Computed values

Crystal & Space group & Theory & G [GPa] & Young modulus [GPa] & Poisson coefficient & Volumetric mass density [g/cm3] & Bulk modulus of elasticity [GPa] & Universal anisotropic index \\
\hline
Y3PdAg2 & P4/mmm & DFT (r2SCAN) & 29.4 & 78.4 & 0.33 & 7.08 & 78.9 & 0.04 \\
MoNi12Zn3 & P4/mmm & DFT (r2SCAN) & 91.5 & 239 & 0.31 & 9.28 & 207 & 1.2 \\